[LDA] SnTe3 (P4/mmm) (remark: without LO-TO splitting): maximum zone-center phonon frequency (no LO-TO splitting) = 151 1/cm